First-principles data

We ran DFT (PBEsol) on RuNi2Si6 in P-3m1 and found that its unit cell volume is 122.4 Å³ and its number of formula units Z is 1.